First-principles data

Compound, Space group, System, Theory, Remark, Result
tetragonal MgCdPt2In2 intermetallic, "P-4m2, no. 115", (001) plane strained biaxially by -2%, PET-OMAD-S (machine-learned potential), -, lowest Γ-point phonon frequency excluding acoustic modes (imaginary reported as negative) 69.19 1/cm
orthorhombic CdMg3SeTe3, "Amm2, no. 38", -, GGA-PBEsol, -, lowest Γ-point phonon frequency excluding acoustic modes (imaginary reported as negative) 33.85 1/cm
monoclinic strontium lead telluride SrPb5Te6, "C2/m, no. 12", (010) plane strained biaxially by +4.5%, r2SCAN meta-GGA, -, lowest Γ-point phonon frequency excluding acoustic modes (imaginary reported as negative) -51.72 1/cm; mean electronic dielectric constant ε_∞ 15.81; orientationally averaged refractive index in the long-wavelength limit 3.976
V2AlC MAX phase, "P63/mmc, no. 194", (11-20) plane strained biaxially by -1.5%, HISS, -, lowest Γ-point phonon frequency excluding acoustic modes (imaginary reported as negative) 122.9 1/cm
rhombohedral AlBAs2, "R3m, no. 160", (0001) plane strained biaxially by +1%, GGA-PBEsol, -, "lowest Γ-point phonon frequency excluding acoustic modes (imaginary reported as negative) 85.70 1/cm; average lattice thermal conductivity at 300 K 53.45 W/(m·K); lattice thermal conductivity perpendicular to the c axis at 300 K 56.56 W/(m·K); lattice thermal conductivity κ_L along c at 300 K 47.22 W/(m·K); mean phonon thermal conductivity κ_ph at 300 K, excluding phonon-isotope scattering 54.01 W/(m·K)"
trigonal yttrium silver selenide YAgSe2, "P-3m1, no. 164", -, GGA-PBEsol, -, lowest Γ-point phonon frequency excluding acoustic modes (imaginary reported as negative) 51.81 1/cm
rhombohedral ordered InP0.5As0.5, "R-3m, no. 166", -, GGA-PBEsol, -, "lowest Γ-point phonon frequency excluding acoustic modes (imaginary reported as negative) 29.55 1/cm; average lattice thermal conductivity at 300 K 13.27 W/(m·K); mean phonon thermal conductivity κ_ph at 300 K, excluding phonon-isotope scattering 13.29 W/(m·K)"
WTiS2Se2, R3m, on the lattice of WSnS2Se2, rVV10, -, lowest Γ-point phonon frequency excluding acoustic modes (imaginary reported as negative) 17.59 1/cm
orthorhombic silver aluminum telluride AgAlTe2, "Pmn21, no. 31", (100) plane strained biaxially by +0.8%, r2SCAN meta-GGA, -, lowest Γ-point phonon frequency excluding acoustic modes (imaginary reported as negative) 22.52 1/cm
tetragonal silver zinc lead selenide Ag2ZnPbSe4, "I-4, no. 82", -, GGA-PBEsol, -, "lowest Γ-point phonon frequency excluding acoustic modes (imaginary reported as negative) 27.49 1/cm; average lattice thermal conductivity at 300 K 1.201 W/(m·K); lattice thermal conductivity perpendicular to the c axis at 300 K 1.238 W/(m·K); lattice thermal conductivity κ_L along c at 300 K 1.127 W/(m·K); mean phonon thermal conductivity κ_ph at 300 K, excluding phonon-isotope scattering 1.203 W/(m·K)"
trigonal Ga4B2PSb5, "P3m1, no. 156", -, MACE-MPA-0 (machine-learned potential), -, lowest Γ-point phonon frequency excluding acoustic modes (imaginary reported as negative) 30.66 1/cm
Ba4CaSe5, R-3m, -, r2SCAN meta-GGA, -, lowest Γ-point phonon frequency excluding acoustic modes (imaginary reported as negative) 41.06 1/cm; mean electronic dielectric constant ε_∞ 4.867; orientationally averaged refractive index in the long-wavelength limit 2.206; n_e − n_o 0.008
monoclinic strontium zirconium niobium oxide Sr2ZrNbO6, "Pm, no. 6", using the Sr2ZrTiO6 cell parameters, SevenNet-0 (machine-learned potential), -, lowest Γ-point phonon frequency excluding acoustic modes (imaginary reported as negative) 64.01 1/cm
Ga3AlN4, R3m, -1.6% uniaxial strain along [11-20], PET-OMat-S (machine-learned potential), -, lowest Γ-point phonon frequency excluding acoustic modes (imaginary reported as negative) 104.0 1/cm
trigonal platinum lead bismuth oxide PtPbBiO6, "P312, no. 149", -, MACE-MPA-0 (machine-learned potential), -, lowest Γ-point phonon frequency excluding acoustic modes (imaginary reported as negative) 67.93 1/cm
MoCo3, P63/mmc, on the lattice of MoRh3, GGA-PBEsol, -, lowest Γ-point phonon frequency excluding acoustic modes (imaginary reported as negative) 57.27 1/cm
tetragonal ordered Cs1.5Rb0.5Te, "P-4m2, no. 115", (001) plane strained biaxially by +0.75%, HSE06 hybrid DFT, -, lowest Γ-point phonon frequency excluding acoustic modes (imaginary reported as negative) 35.54 1/cm
MgZn4Se3Te2, R3m, -2% biaxial strain in the (0001) plane, PET-OMat-S (machine-learned potential), -, lowest Γ-point phonon frequency excluding acoustic modes (imaginary reported as negative) 19.72 1/cm
GeZr2C3, P3m1, -, GGA-PBEsol, -, lowest Γ-point phonon frequency excluding acoustic modes (imaginary reported as negative) 37.98 1/cm
monoclinic lanthanum yttrium palladium oxide LaY3Pd4O10, "Pm, no. 6", (001) plane strained biaxially by +1.2%, GGA-PBEsol, -, lowest Γ-point phonon frequency excluding acoustic modes (imaginary reported as negative) 97.08 1/cm
tetradymite-type Bi2Te2Se, R-3m, +3.6% shear strain between [11-20] and [1-100], GFN1-xTB (tight binding), -, lowest Γ-point phonon frequency excluding acoustic modes (imaginary reported as negative) 41.03 1/cm
Cs2As2TeSSe4, P1, -, r2SCAN meta-GGA, -, lowest Γ-point phonon frequency excluding acoustic modes (imaginary reported as negative) 20.55 1/cm
rhombohedral zinc aluminum bismuth oxide Zn2AlBiO6, "R3, no. 146", -, GGA-PBEsol, -, lowest Γ-point phonon frequency excluding acoustic modes (imaginary reported as negative) 118.5 1/cm
orthorhombic Li2CdCl2Br2, "Cmmm, no. 65", -, GGA-PBEsol, -, lowest Γ-point phonon frequency excluding acoustic modes (imaginary reported as negative) 60.12 1/cm; mean electronic dielectric constant ε_∞ 3.615; orientationally averaged refractive index in the long-wavelength limit 1.901
ZrTi2Se6, R-3, -, GFN1-xTB (tight binding), doubtful: it relaxed to a cell whose proportions differ from the given one's by over 8%, lowest Γ-point phonon frequency excluding acoustic modes (imaginary reported as negative) 80.17 1/cm
Ti2Sn2Te3SSe4, P1, +3.6% shear strain between [010] and [001], GGA-PBEsol, -, lowest Γ-point phonon frequency excluding acoustic modes (imaginary reported as negative) 23.97 1/cm
rhombohedral CuNiSn4 intermetallic, "R-3m, no. 166", -, HSE06 hybrid DFT, -, lowest Γ-point phonon frequency excluding acoustic modes (imaginary reported as negative) 65.67 1/cm
AlBP2, P3m1, -, GGA-PBEsol, -, lowest Γ-point phonon frequency excluding acoustic modes (imaginary reported as negative) 73.76 1/cm
trigonal MgBe5S2Te4, "P3m1, no. 156", -3% strain applied along the [0001] axis, HSE06 hybrid DFT, -, lowest Γ-point phonon frequency excluding acoustic modes (imaginary reported as negative) 28.79 1/cm
Ba2SrIn, P4mm, -, GGA-PBEsol, -, lowest Γ-point phonon frequency excluding acoustic modes (imaginary reported as negative) 39.18 1/cm; e-ph resistivity at 300 K (I ∥ ab) 66.41 μΩ cm; c-axis electron-phonon resistivity at 300 K 177.9 μΩ cm; λ 0.582; average distance an electron travels between collisions at 300 K 3.284 nm
CaAl2O4, P6322, -, MACE-MPA-0 (machine-learned potential), -, lowest Γ-point phonon frequency excluding acoustic modes (imaginary reported as negative) -164.7 1/cm
hexagonal ScNiAl intermetallic, "P63/mmc, no. 194", -, PET-OMat-S (machine-learned potential), -, lowest Γ-point phonon frequency excluding acoustic modes (imaginary reported as negative) 83.56 1/cm